Calculations on tetragonal HfNa4Te4 (I-42m) with r2SCAN+rVV10 yield a m_e* in the ab plane of 0.62 m_0 and a m_e*[001] of 5.1 m_0.
With r2SCAN+rVV10, we obtain for K5AgBr6 (C2/m) an effective mass of electrons at an angle of 15° to [101] of 0.40 m_0, an effective mass of electrons at an angle of 15° to [10−1] of 0.42 m_0 and a m_e* along b of 0.43 m_0.
With r2SCAN+U, we obtain for monoclinic As2CoO7Sr (P21/c) a conduction-band effective mass at 13° from the normal to the (001) plane of 0.46 m_0, an electron effective mass at 13° from the a axis of 0.52 m_0 and a m_e* along b of 0.56 m_0.
Calculations on rhombohedral Ba3Lu4O9 (R3) with r2SCAN meta-GGA yield a m_e* in the ab plane of 0.75 m_0 and a m_e*[001] of 0.40 m_0.
With r2SCAN+U+rVV10, we obtain for monoclinic Br6CrIr (C2) an effective mass of electrons at an angle of 5° to [101] of 1.4 m_0, a m_e* along b of 6.3 m_0 and an effective mass of electrons at an angle of 6° to [10−1] of 20 m_0.
With r2SCAN meta-GGA, we obtain for hexagonal F3Li9Mg3O16P4 (P63) a m_e* in the ab plane of 0.62 m_0 and a m_e*[001] of 0.58 m_0.
Calculations on orthorhombic BaS4Y2 (Cmcm) with r2SCAN+rVV10 yield an a-axis electron effective mass of 0.30 m_0, a m_e* along b of 0.61 m_0 and a m_e*[001] of 1.1 m_0.
With r2SCAN meta-GGA, we obtain for RaSeO3 (P21/m) a m_e* at 2° from the (100) plane normal of 1.3 m_0, a m_e* along b of 1.6 m_0 and a m_e* (2° from [001]) of 2.9 m_0.
With r2SCAN+rVV10, we obtain for monoclinic C8H10BaN2O7 (C2/c) a m_e* along b of 0.79 m_0 and an a-axis electron effective mass of 3.6 m_0.
With r2SCAN meta-GGA, we obtain for orthorhombic LiHSeO3 (lithium hydrogen selenite) (P212121) a m_e* along b of 1.1 m_0, a m_e*[001] of 3.2 m_0 and an a-axis electron effective mass of 7.6 m_0.
Calculations on monoclinic Al2As3Ga (Cc) with r2SCAN meta-GGA yield a m_e* along b of 0.34 m_0, a m_e* at 19° from the (100) plane normal of 0.34 m_0 and a m_e* (19° from [001]) of 0.39 m_0.
Calculations on orthorhombic Ba3InSb3 (Cmce) with r2SCAN+rVV10 yield a m_e*[001] of 0.42 m_0, an a-axis electron effective mass of 0.55 m_0 and a m_e* along b of 0.56 m_0.
With r2SCAN+rVV10, we obtain for monoclinic AgCl8Li2Re (P2/m) a m_e* along b of 0.34 m_0 and an effective mass of electrons in the [101] direction of 0.46 m_0.
Calculations on NiAlTeO6 (P42nm) with r2SCAN+U yield a m_e* in the ab plane of 11 m_0 and a m_e*[001] of 1.7 m_0.
Calculations on tetragonal PuRbSe4 (P4/nbm) with r2SCAN+rVV10 yield a m_e* in the ab plane of 4.0 m_0.
Calculations on trigonal FeK3O8V2 (P-3m1) with r2SCAN+U yield a m_e* in the ab plane of 1.7 m_0 and a m_e*[001] of 12 m_0.
Calculations on CaAs2O6 (C2/c) with r2SCAN meta-GGA yield a m_e* (8° from [001]) of 0.42 m_0, a m_e* along b of 0.44 m_0 and a m_e* at 8° from the (100) plane normal of 0.58 m_0.
With r2SCAN+rVV10, we obtain for monoclinic NdRb3Se6Tm2 (C2/m) a m_e* along b of 0.47 m_0, an a-axis electron effective mass of 0.47 m_0 and an effective mass of electrons along the ab-plane normal of 0.69 m_0.
Calculations on C16H10Cl2N2O4 (P21/c) with r2SCAN+rVV10 yield a m_e* along b of 3.2 m_0, an a-axis electron effective mass of 4.8 m_0 and an effective mass of electrons along the ab-plane normal of 25 m_0.
Calculations on orthorhombic Cl4Fr3Na (Amm2) with r2SCAN+rVV10 yield an a-axis electron effective mass of 0.39 m_0, a m_e* along b of 0.41 m_0 and a m_e*[001] of 0.41 m_0.
Calculations on tetragonal CrGaNiO4 (P4122) with r2SCAN+U yield a m_e* in the ab plane of 0.99 m_0 and a m_e*[001] of 1.3 m_0.
Calculations on monoclinic CsErO12P4 (P21/c) with r2SCAN meta-GGA yield a m_e* (6° from [001]) of 0.51 m_0, a m_e* along b of 0.52 m_0 and a m_e* at 6° from the (100) plane normal of 0.54 m_0.
With r2SCAN meta-GGA, we obtain for rhombohedral Cs2H6O6Pb (R-3) a m_e* in the ab plane of 0.62 m_0 and a m_e*[001] of 0.51 m_0.
Calculations on PaHTeSe (R3m) with r2SCAN+rVV10 yield a m_e* in the ab plane of 4.0 m_0.